DFT results

[TM] Mg1 N4 Sc2 Sn1 (Pmm2): cell volume = 106.8 Å³, number of formula units Z = 1, volume per atom = 13.35 Å³